{"formula": "MoSn₃S₄Te₄", "sg": "Cm", "case": "Mo_Sn[0] (3-fold site), 24-atom host supercell", "xc": "HSE", "density of states within about 0.4 eV of the Fermi level [states/eV per atom]": 0.377}
{"formula": "Magnéli phase Ti₈O₁₅", "xc": "HSE", "density of states within about 0.4 eV of the Fermi level [states/eV per atom]": 0.046, "spin polarisation near the Fermi level [%]": 72.53, "largest spin moment on one atom [μB]": 0.617}
{"formula": "LaCo₁₂", "sg": "I4/mmm", "xc": "HSE", "density of states within about 0.4 eV of the Fermi level [states/eV per atom]": 0.340, "spin polarisation near the Fermi level [%]": -22.57, "largest spin moment on one atom [μB]": 2.058}
{"formula": "SrBaHfVO₆", "sg": "F-43m", "case": "collinear AFM, moments changing sign from one (111) plane to the next", "xc": "GGA-PBEsol", "density of states within about 0.4 eV of the Fermi level [states/eV per atom]": 0.305, "largest spin moment on one atom [μB]": 0.724, "energy relative to the ferromagnetic start [meV per V atom]": 14.44}
{"formula": "Ir₂Ni", "sg": "Pnma", "xc": "r²SCAN", "density of states within about 0.4 eV of the Fermi level [states/eV per atom]": 1.308}
{"formula": "TiPtPd", "sg": "Pnma", "case": "Ti_Pd[0], 24-atom host supercell", "xc": "r²SCAN", "density of states within about 0.4 eV of the Fermi level [states/eV per atom]": 0.682}
{"formula": "Y5Ir4Pd", "sg": "P4/mmm", "xc": "MS-PBEl", "density of states within about 0.4 eV of the Fermi level [states/eV per atom]": 0.469}
{"formula": "FeIr₃", "sg": "Pm-3m", "case": "Mo_Fe, doped with 25% molybdenum", "xc": "GGA-PBEsol", "density of states within about 0.4 eV of the Fermi level [states/eV per atom]": 1.006, "spin polarisation near the Fermi level [%]": 11.35, "net spin moment of the cell [μB]": 9.64, "largest spin moment on one atom [μB]": 2.754}
{"formula": "AgZn₂", "sg": "P6₃/mmc", "xc": "r2SCAN+SOC", "remark": "doubtful", "density of states within about 0.4 eV of the Fermi level [states/eV per atom]": 0.197}
{"formula": "Ti₇Co₃", "sg": "P6₃mc", "case": "Tiᵢ[0], 40-atom host supercell", "xc": "HSE", "density of states within about 0.4 eV of the Fermi level [states/eV per atom]": 0.742}
{"formula": "LaZr7Si4", "sg": "Immm", "case": "close pair", "xc": "rev-vdW-DF2", "density of states within about 0.4 eV of the Fermi level [states/eV per atom]": 0.773}
{"formula": "TiPt₅P", "sg": "P4/mmm", "case": "Tiᵢ[0], 28-atom host supercell", "xc": "r²SCAN", "density of states within about 0.4 eV of the Fermi level [states/eV per atom]": 0.798}